Calculated properties

With r2SCAN, with independent particles, we obtain for SnIrTh in P6̄2m, #189 (gap: HSE06) an absorber thickness for OD = 3 at λ = 193 nm of 42 nm, a thin-film refractive index (n) at λ = 193 nm of 1.59 and an extinction coefficient κ of the film at a wavelength of 193 nm of 2.56.

With r2SCAN with the gap of HSE06, with independent particles, we obtain for 6H-MnSrO₃ in P6₃/mmc, #194 (gap: HSE06) an absorber thickness for OD = 3 at λ = 193 nm of 107 nm, a thin-film refractive index (n) at λ = 193 nm of 1.68 and an extinction coefficient κ of the film at a wavelength of 193 nm of 1.00.